Simulation summary

Rh5TiSi (space group P4/mmm) was studied in DFT (r2SCAN), where its real part ε_1 of the complex permittivity for 633 nm light equals 6.8 and its imaginary part of the dielectric function at 633 nm equals 24.
P-3m1 HfTe2(0001) on P-1 Fe3Al2Si3(001) was studied in r²SCAN+rVV10, where its shortest interatomic distance across the interface equals 2.58 Å and its interface dipole equals 0.32 eV.